hybrid DFT (HSE06) predicts that c-TiS2 has a calculated Eg of 0.22 eV. When TiS2 (1T, P-3m1) is measured, the band gap is 0.17 eV.